We ran r2SCAN+U on RbTl₂UCl₆ (space group R3, rhombohedral) and found that its field gradient Vzz (Rb) is 1.80 ×10²¹ V/m², its field gradient's asymmetry (Rb) is 0.00, its quadrupole coupling size (Rb) is 5.82 MHz and its highest NQR line (Rb) is 2.91 MHz. When MnPt2Te6 (space group C2/m) is calculated with r2SCAN+rVV10, the field gradient Vzz (Mn) is 1.02 ×10²¹ V/m², the field gradient's asymmetry (Mn) is 0.47, the quadrupole coupling size (Mn) is 8.17 MHz and the highest NQR line (Mn) is 2.36 MHz. When Zr$_{2}$Ti$_{4}$Ga$_{3}$N$_{3}$ (space group C2/c, no. 15) is calculated with DFT-r2SCAN, the field gradient Vzz (Zr) is 1.26 ×10²¹ V/m², the field gradient's asymmetry (Zr) is 0.91, the quadrupole coupling size (Zr) is 5.37 MHz and the highest NQR line (Zr) is 1.44 MHz. When K2NbBr2Cl4 (space group C2/m) is calculated with r2SCAN+rVV10, the field gradient Vzz (Cl) is 6.31 ×10²¹ V/m², the field gradient's asymmetry (Cl) is 0.31, the quadrupole coupling size (Cl) is 12.5 MHz and the highest NQR line (Cl) is 6.33 MHz. When La$_{8}$RuRh$_{2}$Pd (space group P2/m, no. 10) is calculated with DFT-r2SCAN, the field gradient Vzz (Pd) is 6.59 ×10²¹ V/m², the field gradient's asymmetry (Pd) is 0.26, the quadrupole coupling size (Pd) is 105 MHz and the highest NQR line (Pd) is 31.1 MHz. When Zn$_{4}$InSe$_{5}$ (space group R3m, no. 160) is calculated with r2SCAN+rVV10, the field gradient Vzz (In) is -5.85 ×10²¹ V/m², the field gradient's asymmetry (In) is 0.00, the quadrupole coupling size (In) is 109 MHz and the highest NQR line (In) is 18.2 MHz. When AgCu$_{3}$In$_{4}$Te$_{8}$ (space group P1, no. 1) is calculated with r2SCAN+rVV10, the field gradient Vzz (Ag) is 0.28 ×10²¹ V/m² and the field gradient's asymmetry (Ag) is 0.89. When Y$_{2}$NiPt$_{3}$Ge$_{4}$ (space group P$\bar{4}$m2, no. 115) is calculated with DFT-r2SCAN, the field gradient Vzz (Y) is 3.42 ×10²¹ V/m², the field gradient's asymmetry (Y) is 0.12, the field gradient Vzz (Ni) is 0.63 ×10²¹ V/m², the field gradient's asymmetry (Ni) is 0.00, the quadrupole coupling size (Ni) is 2.45 MHz and the highest NQR line (Ni) is 1.23 MHz. We ran r2SCAN+rVV10 on Tl$_{4}$InSbCl$_{12}$ (space group P4/mmm, no. 123) and found that its field gradient Vzz (Tl) is 1.81 ×10²¹ V/m², its field gradient's asymmetry (Tl) is 0.80, its field gradient Vzz (In) is -1.84 ×10²¹ V/m², its field gradient's asymmetry (In) is 0.00, its quadrupole coupling size (In) is 34.4 MHz and its highest NQR line (In) is 5.73 MHz. We ran DFT-r2SCAN on Y2Rh4SnGe3 (space group P-4m2) and found that its field gradient Vzz (Y) is 3.38 ×10²¹ V/m², its field gradient's asymmetry (Y) is 0.24, its field gradient Vzz (Sn) is -13.0 ×10²¹ V/m² and its field gradient's asymmetry (Sn) is 0.00. We ran DFT-r2SCAN on K2CdPdF6 (space group Fm-3m) and found that its field gradient Vzz (F) is 10.4 ×10²¹ V/m² and its field gradient's asymmetry (F) is 0.00. When Sc4RuIr2Sn (space group R-3m) is calculated with DFT-r2SCAN, the field gradient Vzz (Ru) is 2.71 ×10²¹ V/m², the field gradient's asymmetry (Ru) is 0.00, the quadrupole coupling size (Ru) is 30.2 MHz, the highest NQR line (Ru) is 9.06 MHz, the field gradient Vzz (Sn) is -0.07 ×10²¹ V/m² and the field gradient's asymmetry (Sn) is 0.00. When BaIr$_{2}$As$_{2}$ (space group C2/c, no. 15) is calculated with DFT-r2SCAN, the field gradient Vzz (Ba) is -4.91 ×10²¹ V/m², the field gradient's asymmetry (Ba) is 0.46, the quadrupole coupling size (Ba) is 28.0 MHz, the highest NQR line (Ba) is 14.5 MHz, the field gradient Vzz (As) is -7.29 ×10²¹ V/m² and the field gradient's asymmetry (As) is 0.73. We ran DFT-r2SCAN on Hf4CoP (space group P4/mcc) and found that its field gradient Vzz (Hf) is 8.11 ×10²¹ V/m², its field gradient's asymmetry (Hf) is 0.29, its quadrupole coupling size (Hf) is 661 MHz, its highest NQR line (Hf) is 140 MHz, its field gradient Vzz (Co) is -0.88 ×10²¹ V/m² and its field gradient's asymmetry (Co) is 0.00. We ran DFT-r2SCAN on HgPbP$_{14}$ (space group Pnma, no. 62) and found that its field gradient Vzz (Pb) is -36.9 ×10²¹ V/m². We ran DFT-r2SCAN on La$_{2}$RuIrP$_{2}$O$_{2}$ (space group P$\bar{4}$m2, no. 115) and found that its field gradient Vzz (La) is 2.33 ×10²¹ V/m², its field gradient's asymmetry (La) is 0.21, its quadrupole coupling size (La) is 11.6 MHz, its highest NQR line (La) is 2.47 MHz and its field gradient's asymmetry (Ru) is 0.00. We ran DFT-r2SCAN on Ca$_{2}$MgGa$_{2}$ (space group C2/m, no. 12) and found that its field gradient Vzz (Mg) is -0.51 ×10²¹ V/m², its field gradient's asymmetry (Mg) is 0.55, its quadrupole coupling size (Mg) is 2.44 MHz and its highest NQR line (Mg) is 0.694 MHz. We ran DFT-r2SCAN on SrRh2O4 (space group Pnma) and found that its field gradient Vzz (Sr) is 5.31 ×10²¹ V/m², its field gradient's asymmetry (Sr) is 0.96, its quadrupole coupling size (Sr) is 39.2 MHz and its highest NQR line (Sr) is 6.01 MHz. When FeNiCu (space group P4/nmm, no. 129) is calculated with DFT-r2SCAN, the field gradient Vzz (Fe) is 0.67 ×10²¹ V/m², the field gradient's asymmetry (Fe) is 0.00, the field gradient Vzz (Ni) is 1.11 ×10²¹ V/m², the field gradient's asymmetry (Ni) is 0.00, the quadrupole coupling size (Ni) is 4.37 MHz and the highest NQR line (Ni) is 2.18 MHz. When Ca$_{2}$GeN (space group Cmcm, no. 63) is calculated with DFT-r2SCAN, the field gradient Vzz (Ge) is -6.42 ×10²¹ V/m², the field gradient's asymmetry (Ge) is 0.12, the quadrupole coupling size (Ge) is 30.4 MHz, the highest NQR line (Ge) is 5.06 MHz, the field gradient Vzz (N) is 0.96 ×10²¹ V/m² and the field gradient's asymmetry (N) is 0.54. We ran DFT-r2SCAN on BaCaPdO$_{3}$ (space group C2/m, no. 12) and found that its field gradient Vzz (Ba) is -7.77 ×10²¹ V/m², its field gradient's asymmetry (Ba) is 0.28, its quadrupole coupling size (Ba) is 44.4 MHz, its highest NQR line (Ba) is 22.5 MHz, its field gradient Vzz (Ca) is -2.10 ×10²¹ V/m² and its field gradient's asymmetry (Ca) is 0.08. We ran DFT-r2SCAN on LiDyS$_{2}$ (space group R$\bar{3}$m, no. 166) and found that its field gradient Vzz (Li) is 0.024 ×10²¹ V/m², its field gradient's asymmetry (Li) is 0.00, its quadrupole coupling size (Li) is 0.023 MHz, its highest NQR line (Li) is 0.012 MHz, its field gradient Vzz (S) is -0.28 ×10²¹ V/m² and its field gradient's asymmetry (S) is 0.00. When Cu$_{2}$Te$_{2}$Se (space group P$\bar{1}$, no. 2) is calculated with DFT-r2SCAN, the field gradient Vzz (Se) is 28.1 ×10²¹ V/m² and the field gradient's asymmetry (Se) is 0.37. We ran DFT-r2SCAN on Ti$_{3}$S (space group I$\bar{4}$, no. 82) and found that its field gradient Vzz (S) is 1.68 ×10²¹ V/m², its field gradient's asymmetry (S) is 0.50, its quadrupole coupling size (S) is 2.81 MHz and its highest NQR line (S) is 1.46 MHz.